DFT results

At the r²SCAN level, ZrTi2In5 (space group I4/mmm) shows an ωp of 3.27 eV, an rms band velocity at the Fermi level of 4.36 ×10⁵ m/s, an interconnect figure of merit ρλ of 21.1 ×10⁻¹⁶ Ω m², an ωp,min of 2.22 eV, a ħω_p (max) of 3.68 eV and a resistivity–mean free path product along the best axis of 16.7 ×10⁻¹⁶ Ω m².